When Ca$_{2}$MgRh$_{5}$B$_{2}$ (P4/mbm, tetragonal) is calculated with r²SCAN, the quadrupole coupling size (Mg) is 1.29 MHz, the highest NQR line (Mg) is 0.386 MHz, the field gradient Vzz (B) is 0.31 ×10²¹ V/m², the field gradient's asymmetry (B) is 0.30, the quadrupole coupling size (B) is 0.305 MHz and the highest NQR line (B) is 0.155 MHz.
When Li$_{4}$AlTcO$_{6}$ (C2, monoclinic) is calculated with r²SCAN, the quadrupole coupling size (Tc) is 34.4 MHz and the highest NQR line (Tc) is 5.64 MHz.
We ran r²SCAN on VMoAl (Cmcm, orthorhombic) and found that its quadrupole coupling size (Mo) is 2.22 MHz, its highest NQR line (Mo) is 0.593 MHz, its field gradient Vzz (Al) is -0.68 ×10²¹ V/m², its field gradient's asymmetry (Al) is 0.47, its quadrupole coupling size (Al) is 2.41 MHz and its highest NQR line (Al) is 0.695 MHz.
We ran r²SCAN on SrZnF4 (P21/c) and found that its quadrupole coupling size (Zn) is 3.11 MHz and its highest NQR line (Zn) is 0.829 MHz.
When NaBa$_{4}$Ge$_{3}$S$_{10}$Cl (P6$_{3}$, hexagonal) is calculated with r²SCAN+rVV10, the quadrupole coupling size (Ge) is 36.9 MHz, the highest NQR line (Ge) is 5.89 MHz, the field gradient Vzz (Cl) is 2.20 ×10²¹ V/m², the field gradient's asymmetry (Cl) is 0.00, the quadrupole coupling size (Cl) is 4.34 MHz and the highest NQR line (Cl) is 2.17 MHz.
We ran r²SCAN on BaSr$_{2}$CaPt (P4/mmm, tetragonal) and found that its quadrupole coupling size (Sr) is 55.6 MHz, its highest NQR line (Sr) is 9.26 MHz, its field gradient Vzz (Ca) is -0.05 ×10²¹ V/m², its field gradient's asymmetry (Ca) is 0.00, its quadrupole coupling size (Ca) is 0.052 MHz and its highest NQR line (Ca) is 0.011 MHz.
We ran r²SCAN on Cr2MnSi6 (C222) and found that its quadrupole coupling size (Mn) is 17.4 MHz and its highest NQR line (Mn) is 5.23 MHz.
We ran r²SCAN on pectolite (NaCa$_{2}$Si$_{3}$O$_{8}$(OH)) and found that its quadrupole coupling size (H) is 0.108 MHz and its highest NQR line (H) is 0.085 MHz.
We ran r²SCAN on Zr4CoCuAs2 (Pm) and found that its quadrupole coupling size (Cu) is 17.6 MHz and its highest NQR line (Cu) is 9.99 MHz.
We ran r²SCAN+U on CeNbO$_{4}$ (I4$_{1}$/a, tetragonal) and found that its quadrupole coupling size (O) is 0.885 MHz and its highest NQR line (O) is 0.260 MHz.
We ran r²SCAN on Na$_{2}$NiRh$_{2}$S$_{6}$ (C2/m, monoclinic) and found that its quadrupole coupling size (Ni) is 7.65 MHz, its highest NQR line (Ni) is 4.36 MHz, its field gradient Vzz (Rh) is 3.65 ×10²¹ V/m² and its field gradient's asymmetry (Rh) is 0.33.
When NaSr$_{2}$TeO$_{6}$ (P2$_{1}$/c, monoclinic) is calculated with r²SCAN, the quadrupole coupling size (Sr) is 26.6 MHz, the highest NQR line (Sr) is 4.42 MHz, the field gradient Vzz (Te) is -3.54 ×10²¹ V/m² and the field gradient's asymmetry (Te) is 1.
We ran r²SCAN on Sr2Ir3CuSb4 (P-4m2) and found that its quadrupole coupling size (Cu) is 3.09 MHz and its highest NQR line (Cu) is 1.54 MHz.
When Ag$_{2}$ZrSe$_{2}$S (C2/m, monoclinic) is calculated with r²SCAN, the quadrupole coupling size (S) is 7.91 MHz and the highest NQR line (S) is 3.98 MHz.
When Na2ZnInF8 (P2/m) is calculated with r²SCAN, the quadrupole coupling size (Zn) is 23.4 MHz, the highest NQR line (Zn) is 7.02 MHz, the field gradient Vzz (In) is 13.8 ×10²¹ V/m², the field gradient's asymmetry (In) is 0.84, the quadrupole coupling size (In) is 258 MHz and the highest NQR line (In) is 40.5 MHz.
When BaIn2Sn8 (C2/m) is calculated with r²SCAN, the quadrupole coupling size (In) is 181 MHz and the highest NQR line (In) is 29.4 MHz.
We ran r²SCAN+rVV10 on Li2 Rb1 Sb2 Sc1 (P-3m1, #164) and found that its quadrupole coupling size (Li) is 0.131 MHz, its highest NQR line (Li) is 0.065 MHz, its field gradient Vzz (Sc) is 0.113 ×10²¹ V/m², its field gradient's asymmetry (Sc) is 0.00, its quadrupole coupling size (Sc) is 0.603 MHz and its highest NQR line (Sc) is 0.129 MHz.
When Cu$_{6}$GaO$_{8}$Br (Fm-3m, cubic) is calculated with r²SCAN, the quadrupole coupling size (Ga) is 14.4 MHz, the highest NQR line (Ga) is 7.92 MHz, the field gradient Vzz (Br) is 1.19 ×10²¹ V/m², the field gradient's asymmetry (Br) is 0.53, the quadrupole coupling size (Br) is 8.87 MHz and the highest NQR line (Br) is 4.64 MHz.
We ran r²SCAN+rVV10 on TaSbS4 (P2/m) and found that its quadrupole coupling size (Sb) is 54.7 MHz and its highest NQR line (Sb) is 16.0 MHz.
When K2PdI4 (I4/mmm) is calculated with r²SCAN+rVV10, the quadrupole coupling size (I) is 871 MHz and the highest NQR line (I) is 261 MHz.
We ran r²SCAN on Mg$_{3}$Ni$_{4}$Ga (I4/mmm, tetragonal) and found that its quadrupole coupling size (Ga) is 2.79 MHz and its highest NQR line (Ga) is 1.40 MHz.
We ran r²SCAN on BaSrCaMgSi$_{2}$O$_{8}$ (P3m1, trigonal) and found that its quadrupole coupling size (Sr) is 37.6 MHz, its highest NQR line (Sr) is 6.26 MHz, its field gradient Vzz (Ca) is -2.67 ×10²¹ V/m², its field gradient's asymmetry (Ca) is 0.00, its quadrupole coupling size (Ca) is 2.64 MHz and its highest NQR line (Ca) is 0.565 MHz.
We ran r²SCAN on LiScZrS$_{4}$ (Imma, orthorhombic) and found that its quadrupole coupling size (Sc) is 4.34 MHz, its highest NQR line (Sc) is 0.907 MHz, its field gradient Vzz (Zr) is -2.65 ×10²¹ V/m², its field gradient's asymmetry (Zr) is 0.01, its quadrupole coupling size (Zr) is 11.3 MHz and its highest NQR line (Zr) is 3.38 MHz.
When Mg$_{2}$Ni$_{2}$Ge (Immm, orthorhombic) is calculated with r²SCAN, the quadrupole coupling size (Ni) is 16.4 MHz, the highest NQR line (Ni) is 8.42 MHz, the field gradient Vzz (Ge) is 16.5 ×10²¹ V/m², the field gradient's asymmetry (Ge) is 0.71, the quadrupole coupling size (Ge) is 78.3 MHz and the highest NQR line (Ge) is 12.5 MHz.